{"formula": "Na₂PbI₄", "sg": "Cmmm", "xc": "r2SCAN+D3(BJ)", "cell volume (Z = 2) [Å³]": 526.6}
{"formula": "Ni3In", "sg": "Pm-3m", "xc": "PET-OMat-S (machine-learned potential)", "cell volume [Å³]": 51.99, "number of formula units Z": 1, "volume per atom [Å³]": 13.00}
{"formula": "AgInTe2", "sg": "R3m", "xc": "PET-OMAD-S (machine-learned potential)", "cell volume (hexagonal axes, 12 atoms) [Å³]": 399.6, "volume per atom [Å³]": 33.30}
{"formula": "PtGa₂I₈", "sg": "C2/m", "xc": "r2SCAN+rVV10", "cell volume (Z = 2) [Å³]": 860.0}
{"formula": "Li₆F₅Br", "sg": "P2/m", "xc": "PET-OMAD-S (machine-learned potential)", "cell volume [Å³]": 130.2, "number of atoms in the cell": 12, "volume per atom [Å³]": 10.85}
{"formula": "WNb₂Al", "sg": "P4/mmm", "xc": "r2SCAN+SOC", "cell volume (Z = 1) [Å³]": 67.57}
{"formula": "Na₃InCl₆", "sg": "R3̄", "xc": "DFT (r2SCAN)", "cell volume (hexagonal axes, 30 atoms) [Å³]": 758.3}
{"formula": "MgHf₂Pt₄Zn", "sg": "R3̄m", "xc": "PET-OMat-S (machine-learned potential)", "cell volume (hexagonal axes) [Å³]": 406.7, "number of formula units Z": 3}
{"formula": "SnO2", "sg": "P-3m1", "xc": "PET-OMat-S+D3(BJ) (machine-learned potential)", "cell volume [Å³]": 41.21, "number of formula units Z": 1, "volume per atom [Å³]": 13.74}
{"formula": "GeYSbSe4", "sg": "I-4m2", "xc": "PET-OMat-S (machine-learned potential)", "cell volume (14 atoms) [Å³]": 376.3, "volume per atom [Å³]": 26.88}
{"formula": "BiScO₃", "sg": "R3c", "xc": "DFT (PBE)", "cell volume (hexagonal axes, 30 atoms) [Å³]": 422.6}
{"formula": "Cu₂GaAlO₂Se₂", "sg": "C2", "xc": "DFT (PBEsol)", "cell volume [Å³]": 250.8, "number of formula units Z": 2}
{"formula": "V3As2O9", "sg": "P21", "xc": "r2SCAN+U", "cell volume (28 atoms) [Å³]": 354.5, "volume per atom [Å³]": 12.66}
{"formula": "V₃Al", "sg": "Pm3̄n", "xc": "HSE12s", "remark": "doubtful", "cell volume (8 atoms) [Å³]": 108.8}
{"formula": "CuGe₇V₈O₃₂", "sg": "Cm", "xc": "r2SCAN+U", "cell volume (96 atoms) [Å³]": 925.4}
{"formula": "K₂AgAs", "sg": "Cmcm", "xc": "DFT (PBEsol)", "cell volume [Å³]": 464.3, "number of formula units Z": 4, "volume per atom [Å³]": 29.02}